## Pt₅Gd (space group P6/mmm, hexagonal)
PBEsol results
net magnetic moment: 6.93 μB/formula unit

## AlCoPt (space group P6₃/mmc, hexagonal)
HSE06 results
remark: another spin order may be lower
net magnetic moment: 1.63 μB per formula unit

## Cd₃Tl₂Te₄ (space group P4₂/nnm, tetragonal)
PBEsol results
total spin moment: 0.00 μB/formula unit

## Ba₅Te₃F₄ (space group P4/mmm, tetragonal)
r2SCAN results
magnetic moment per formula unit: 0.00 μB

## B₅C₂N₅ (space group Cm, monoclinic)
r2SCAN results
magnetic moment per formula unit: 0.00 μB

## BeN₃Cl (space group P2/c, monoclinic)
r2SCAN results
total magnetic moment: 0.00 μB per formula unit

## Fe₃Ge (space group Pm-3m, cubic)
r2SCAN results
net magnetic moment: 7.79 μB/formula unit

## BiNb₆Ta (space group Pm-3, cubic)
r2SCAN results
net magnetic moment: 0.00 μB/formula unit